First-principles data

Calculations on tetragonal Y2Pt9Zn (P4/mmm, #123) with DFT (r2SCAN) yield a bulk elastic modulus of 199 GPa.